Task: estimate the r2SCAN+rVV10 result for AuTeI in P21/c.
Answer: mean atoms-in-molecules (AIM) charge on Au -0.13 e, mean atoms-in-molecules (AIM) charge on Te 0.38 e and mean atoms-in-molecules (AIM) charge on I -0.26 e

Task: estimate the DFT-r2SCAN result for Ba$_{16}$Pt$_3$Ag$_5$ in #8.
Answer: mean atoms-in-molecules (AIM) charge on Ba 0.84 e, mean atoms-in-molecules (AIM) charge on Pt -1.91 e and mean atoms-in-molecules (AIM) charge on Ag -1.55 e

Task: estimate the r2SCAN+rVV10 result for Ta$_2$Te in #129.
Answer: mean atoms-in-molecules (AIM) charge on Ta 0.35 e and mean atoms-in-molecules (AIM) charge on Te -0.71 e

Q: What does DFT-r2SCAN give for LaNiP$_2$ in #119?
A: The mean atoms-in-molecules (AIM) charge on La is 1.61 e, the mean atoms-in-molecules (AIM) charge on Ni is -0.07 e and the mean atoms-in-molecules (AIM) charge on P is -0.77 e.

Task: estimate the DFT-r2SCAN result for Sc$_5$PdGa$_2$ in #140.
Answer: mean atoms-in-molecules (AIM) charge on Sc 1.37 e, mean atoms-in-molecules (AIM) charge on Pd -2.85 e and mean atoms-in-molecules (AIM) charge on Ga -1.99 e

Q: What does DFT-r2SCAN give for Nb$_3$Mn$_8$Rh in #156?
A: The mean atoms-in-molecules (AIM) charge on Nb is 0.72 e, the mean atoms-in-molecules (AIM) charge on Mn is -0.15 e and the mean atoms-in-molecules (AIM) charge on Rh is -0.99 e.

Q: What does DFT-r2SCAN give for Fe3RhIr2 in Cmmm?
A: The mean atoms-in-molecules (AIM) charge on Fe is 0.80 e, the mean atoms-in-molecules (AIM) charge on Rh is -0.59 e and the mean atoms-in-molecules (AIM) charge on Ir is -0.91 e.

Q: What does r2SCAN+rVV10 give for Ba$_3$SiO in #74?
A: The mean atoms-in-molecules (AIM) charge on Ba is 1.22 e, the mean atoms-in-molecules (AIM) charge on Si is -2.16 e and the mean atoms-in-molecules (AIM) charge on O is -1.48 e.